Calculated properties

HSE run on MgLa2FeSe3S3 (R3) finished: maximum site-projected spin moment = 1.258 μ_B
r²SCAN run on scandium titanium cobalt antimonide (ScTiCo2Sb2) (Pmn21) finished: antimony 5s occupation number per atom = 1.5, normalized first moment of the occupied Sb 5s projected density of states about E_F = -9.81 eV, antimony 5p occupation number per atom = 3.8, normalized first moment of the occupied Sb 5p projected density of states about E_F = -3.28 eV